CsKSe (P4_2/mmc), at the lattice parameters of CsRbSe | r²SCAN | lowest optical phonon frequency at Γ (imaginary shown as negative) 41.55 cm^-1
CaZnSi (P6_3/mmc) | r²SCAN | calculated density 3.51 g/cm^3 | formation energy with respect to competing phases -55 meV atom⁻¹ | atomization energy per atom 3.27 eV per atom | DOS(E_F) 0.14 per eV per atom
SrPd4SbP2 (P4/mmm) | r²SCAN | real part of the dielectric constant at a wavelength of 633 nm -3.9 | imaginary part of the dielectric function at 633 nm 8.4
AlF3(01-12) with a HgCdTe2(100) [zincblende (110)] overlayer | r2SCAN+rVV10 | work of separation (WoS) 0.39 J/m² | minimum interfacial distance 2.30 Å | interface dipole potential step ΔV -1.28 eV
TlCu4Se3 (P4/mmm), (1 0 2) face, Cu-terminated, with Cu and Se beneath | r²SCAN | isotropic surface stress f (tensile positive) 0.0 N/m
NpSn3 (Pm-3m) | HSE06 | D(E) averaged from about 0.4 eV below to about 0.4 eV above E_F 0.513 states/eV per atom | maximum site-projected spin moment 3.975 μ_B [measured: ordered moment = 0.28 μB (for Np)]
BaSr5Ca6 (Immm) | r²SCAN | ΔH_f 0.03 eV per atom
Sr2AuAg3Al4 (C222), In_{Al} defect (site 2 of 3), 1 in every 12 substituted | r2SCAN+SOC | energy of substitution -0.16 eV
Rb2Li2NpTe4 (C2/m) | r2SCAN+rVV10 | magnitude of the Np spin magnetic moment with spin-orbit coupling 3.11 μ_B
CaLaZn2Si2 (P-3m1) | r²SCAN | elastic tensor component C11 168 GPa | elastic tensor component C12 32.8 GPa | elastic tensor component C13 34.7 GPa | elastic tensor component C33 93.9 GPa | elastic tensor component C44 43.5 GPa | elastic tensor component C14 -2.9 GPa
La4Zr3O12 (P1), Zr_{i} defect | r2SCAN with HSE06 band edges | (3+/4+) charge transition level above the VBM 3.63 eV | (3+/4+) charge transition level below the CBM 1.84 eV | (2+/3+) charge transition level above the VBM 3.92 eV | (2+/3+) charge transition level below the CBM 1.55 eV | (1+/2+) charge transition level above the VBM 3.97 eV | (1+/2+) charge transition level below the CBM 1.50 eV
CeNiC2 (Amm2) | BLYP | ΔH_f -0.25 eV per atom
orthorhombic NiGe | r²SCAN | calculated density 8.20 g/cm^3 | formation energy with respect to competing phases -38 meV atom⁻¹ | atomization energy per atom 4.53 eV per atom | DOS(E_F) 0.29 per eV per atom
Cu(111) with a PdHg(110) overlayer | r2SCAN+rVV10 | work of separation (WoS) 2.66 J/m² | minimum interfacial distance 2.56 Å | CPD -0.487 eV
Ca6Se5S (C2/m), (1 3 1) face, Ca6Se5S-terminated, with Ca6Se5S beneath | r2SCAN+rVV10 | surface formation energy 0.57 J/m²
YSnF7 (P2_1) | r²SCAN | b-axis hole mass m_h,b 6.8 m₀
Ti2Mn4Ga3 (C2/m) | r²SCAN | theoretical band gap 0.00 eV
Hg2Zn3Se2Te3 (R3m) | PET-MAD-S 1.6 (machine-learned potential) (remark: without LO-TO splitting) | top zone-centre optical mode 224 cm^-1
TlIn3F10 (Pmma), conduction electrons | r2SCAN + spin-orbit coupling | Seebeck coefficient at 900 K and a carrier concentration of 1e+18 cm⁻³ -669 uV/K | Seebeck coefficient at 900 K and a carrier concentration of 1e+19 cm⁻³ -471 uV/K | Seebeck coefficient at 900 K and a carrier concentration of 1e+20 cm⁻³ -274 uV/K | Seebeck coefficient at 900 K and a carrier concentration of 1e+21 cm⁻³ -90 uV/K
Ni5Pt7 (Pmmm) | r²SCAN | saturation magnetization 0.45 T | DOS spin polarization at E_F -43 %
InGa2N3 (Cmc2_1), Ga_{i} defect, chemical potential limit: equilibrium with host decomposition phases | r2SCAN with HSE06 band edges | charge-state +3 formation energy (E_F at the VB maximum) 1.58 eV | charge-state +1 formation energy (E_F at the VB maximum) 4.76 eV | charge-state 0 formation energy (E_F at the VB maximum) 6.91 eV
Sr2Cu4BiSb3 (P-4m2) | r²SCAN | Sb 5s orbital occupancy per atom 1.7 | band center ε_5s − E_F of occupied Sb states -9.66 eV | Sb 5p orbital occupancy per atom 4.2 | band center ε_5p − E_F of occupied Sb states -3.09 eV
BaCa2(AsO4)2 (R-3), holes | r2SCAN + spin-orbit coupling (remark: The holes are so heavy that they may hop rather than move in bands, which the calculation assumes) | Seebeck coefficient at 600 K and a carrier concentration of 1e+18 cm⁻³ 867 uV/K | Seebeck coefficient at 600 K and a carrier concentration of 1e+19 cm⁻³ 668 uV/K | Seebeck coefficient at 600 K and a carrier concentration of 1e+20 cm⁻³ 470 uV/K | Seebeck coefficient at 600 K and a carrier concentration of 1e+21 cm⁻³ 272 uV/K
MgLaPt2Al2 (P-3m1) | GGA-PBEsol (remark: without LO-TO splitting) | top zone-centre optical mode 337 cm^-1